Compound & Space group & System & Functional & Remark & Result \\
\hline
BPS4 & I222 & electrons & r²SCAN with spin–orbit coupling & - & maximum S²σ/τ at 300 K 8.1 ×10¹⁰ W/(m K² s); maximum S²σ/τ at 600 K 19 ×10¹⁰ W/(m K² s); maximum S²σ/τ at 900 K 32 ×10¹⁰ W/(m K² s) \\
AgBiF$_4$ & P4/mmm & electron transport & HSE06 with spin–orbit coupling & - & maximum S²σ/τ at 300 K 3.3 ×10¹⁰ W/(m K² s); maximum S²σ/τ at 600 K 9.0 ×10¹⁰ W/(m K² s); maximum S²σ/τ at 900 K 16 ×10¹⁰ W/(m K² s) \\
strontium cyanate & R3c & p-type carriers & r²SCAN with spin–orbit coupling & - & maximum S²σ/τ at 300 K 19 ×10¹⁰ W/(m K² s); maximum S²σ/τ at 600 K 15 ×10¹⁰ W/(m K² s); maximum S²σ/τ at 900 K 16 ×10¹⁰ W/(m K² s) \\
dicesium sulfide & Pnma & electron transport & r²SCAN with spin–orbit coupling & - & (PF/τ)_max (300 K, abs(S) ≥ 100 μV/K) 3.7 ×10¹⁰ W/(m K² s) \\
Bi$_2$GeSe$_4$ & R-3m & electron transport & HSE06 with spin–orbit coupling & - & (PF/τ)_max (600 K, abs(S) ≥ 100 μV/K) 5.3 ×10¹⁰ W/(m K² s) \\
melilite-type Y$_2$Be$_2$GeO$_7$ & - & p-type carriers & r²SCAN with spin–orbit coupling & The holes are so heavy that they may hop rather than move in bands, which the calculation assumes & maximum S²σ/τ at 300 K 18 ×10¹⁰ W/(m K² s); maximum S²σ/τ at 600 K 19 ×10¹⁰ W/(m K² s); maximum S²σ/τ at 900 K 18 ×10¹⁰ W/(m K² s) \\
RbScCr$_2$O$_8$ & C2/m & p-type carriers & r²SCAN with spin–orbit coupling & - & maximum S²σ/τ at 300 K 8.9 ×10¹⁰ W/(m K² s); maximum S²σ/τ at 600 K 15 ×10¹⁰ W/(m K² s); maximum S²σ/τ at 900 K 16 ×10¹⁰ W/(m K² s) \\
Ba$_4$As$_2$S & I-42d & electron transport & HSE06 with spin–orbit coupling & - & maximum S²σ/τ at 300 K 6.2 ×10¹⁰ W/(m K² s); maximum S²σ/τ at 600 K 17 ×10¹⁰ W/(m K² s); maximum S²σ/τ at 900 K 26 ×10¹⁰ W/(m K² s) \\